{"formula": "Au₄Cu₃Li", "sg": "No. 139", "xc": "PBEsol", "unit-cell volume [Å³]": 227.6, "number of formula units Z": 2}
{"formula": "TiSi", "sg": "No. 63", "xc": "SOGGA", "cell volume V [Å³]": 115.2, "number of atoms in the cell": 8}
{"formula": "MgO", "xc": "PBE", "cell volume V (Z = 4) [Å³]": 76.96}
{"formula": "Li₇Ag₂", "sg": "No. 162", "xc": "BEEF-vdW", "unit cell volume (9 atoms) [Å³]": 160.3, "volume per atom [Å³]": 17.81}